{"compound": "Fm-3m CaS(100) on P42/mnm MgF2(100)", "method": "r²SCAN+rVV10", "work of separation [J m-2]": 0.40, "minimum atom–atom distance between film and substrate [Å]": 2.26, "interface dipole barrier [eV]": -0.97}